At the r2SCAN+rVV10 level, rhombohedral RbGeH3 (R3m, No. 160) shows a unit cell volume (hexagonal axes, Z = 3) of 261.0 Å³ and a volume per atom of 17.40 Å³.

At the PBEsol level, tetragonal Ba4PbO5 (I4/m, No. 87) shows a unit cell volume (Z = 2) of 399.1 Å³.